Simulation summary

Sr2Ti2AsSbOF2(100) slab (I4mm), 4.0 Å film
functional: r²SCAN
surface electron affinity χ: 3.21 eV

Ca2InRhO6(010) slab (P21/c), terminated by O over O, from the bulk band edges
functional: r²SCAN
surface electron affinity χ: 5.40 eV

CdGeO3 (C2/c), (001) surface, 10.5 Å film
functional: HSE
surface electron affinity χ: 4.51 eV

Ba2HgAsSb(010) slab (P21/m), 4.7 Å film
functional: HLE16
surface electron affinity χ: 2.75 eV